Simulation summary

compound, space group, functional, result, experiment
CrCo3Ni4, I4/mmm, r2SCAN, energy above the ground-state hull 73 meV/atom; atomization energy per atom 4.48 eV atom⁻¹; N(EF) 0.76 per eV per atom; γ_band 14.32 mJ/(mol K²); volumetric mass density 8.91 g/cm^3, -
Sc₄Mo₂Si₃C₃, C2/c, r2SCAN, energy above the ground-state hull 11 meV/atom; atomization energy per atom 6.01 eV atom⁻¹; N(EF) 0.26 per eV per atom; γ_band 7.3 mJ/(mol K²); volumetric mass density 4.66 g/cm^3, -
ThOs2Si2, I4/mmm, r2SCAN, energy above the ground-state hull 0.0 meV/atom; atomization energy per atom 7.13 eV atom⁻¹; N(EF) 0.49 per eV per atom; γ_band 5.80 mJ/(mol K²); volumetric mass density 12.75 g/cm^3; formation energy with SOC -0.818 eV atom⁻¹, -
Ba₄Al₃Si, Pmm2, r2SCAN, energy above the ground-state hull 68 meV/atom; atomization energy per atom 3.24 eV atom⁻¹; N(EF) 0.33 per eV per atom; γ_band 6.24 mJ/(mol K²); volumetric mass density 3.73 g/cm^3, -
RhZnAl₂, I4̄m2, r2SCAN, energy above the ground-state hull 86 meV/atom; atomization energy per atom 4.10 eV atom⁻¹; N(EF) 0.25 per eV per atom; γ_band 2.36 mJ/(mol K²); volumetric mass density 6.65 g/cm^3, -
Y₄Se₇, P4̄2m, r2SCAN, energy above the ground-state hull 42 meV/atom; atomization energy per atom 5.06 eV atom⁻¹; N(EF) 0.12 per eV per atom; γ_band 3.0 mJ/(mol K²); volumetric mass density 5.68 g/cm^3, -
MgAg₅Zn₂, I4/mmm, r2SCAN, energy above the ground-state hull 41 meV/atom; atomization energy per atom 2.42 eV atom⁻¹; N(EF) 0.28 per eV per atom; γ_band 5.36 mJ/(mol K²); volumetric mass density 8.71 g/cm^3, -
Heusler DyAg₂In, -, r2SCAN, energy above the ground-state hull 0.0 meV/atom; N(EF) 0.33 per eV per atom; γ_band 3.08 mJ/(mol K²); volumetric mass density 9.84 g/cm^3, -
Ir2WGa, P4/mmm, r2SCAN, energy above the ground-state hull 10 meV/atom; atomization energy per atom 6.66 eV atom⁻¹; N(EF) 0.33 per eV per atom; γ_band 3.08 mJ/(mol K²); volumetric mass density 18.46 g/cm^3; formation energy with SOC -0.372 eV atom⁻¹, -
Ir₃AuBi₈, R3̄, r²SCAN+rVV10, energy above the ground-state hull 58 meV/atom; atomization energy per atom 3.91 eV atom⁻¹; N(EF) 0.62 per eV per atom; γ_band 17.5 mJ/(mol K²); volumetric mass density 13.36 g/cm^3; formation energy with SOC 0.054 eV atom⁻¹, -
Cs₂RbCu₂Br₆, C2/m, r²SCAN+rVV10, energy above the ground-state hull 56 meV/atom; atomization energy per atom 3.03 eV atom⁻¹; N(EF) 0.41 per eV per atom; γ_band 10.7 mJ/(mol K²); volumetric mass density 3.92 g/cm^3, -
Ba₆IrF, R3̄, r2SCAN, energy above the ground-state hull 105 meV/atom; atomization energy per atom 3.36 eV atom⁻¹; N(EF) 0.52 per eV per atom; γ_band 9.76 mJ/(mol K²); volumetric mass density 4.69 g/cm^3; formation energy with SOC -0.816 eV atom⁻¹, -
FeAsSe, P2/m, r2SCAN, energy above the ground-state hull 91 meV/atom; atomization energy per atom 3.55 eV atom⁻¹; N(EF) 0.14 per eV per atom; γ_band 0.99 mJ/(mol K²); volumetric mass density 7.17 g/cm^3, "FeAsSe (arsenopyrite type, P21/c): density = 7.24 g/cm³ (298 K, X-ray density)"
Ag₅Ge₂O₆, P3̄1m, r2SCAN, energy above the ground-state hull 72 meV/atom; atomization energy per atom 3.86 eV atom⁻¹; N(EF) 0.13 per eV per atom; γ_band 4.2 mJ/(mol K²); volumetric mass density 8.01 g/cm^3, -
YCo₂Al₂, I4/mmm, r2SCAN, energy above the ground-state hull 110 meV/atom; atomization energy per atom 4.49 eV atom⁻¹; N(EF) 0.68 per eV per atom; γ_band 8.00 mJ/(mol K²); volumetric mass density 5.36 g/cm^3, -
La2Rh3AuAs4, P-4m2, r2SCAN, energy above the ground-state hull 50 meV/atom; atomization energy per atom 4.88 eV atom⁻¹; N(EF) 0.48 per eV per atom; γ_band 11.3 mJ/(mol K²); volumetric mass density 9.34 g/cm^3; formation energy with SOC -0.971 eV atom⁻¹, -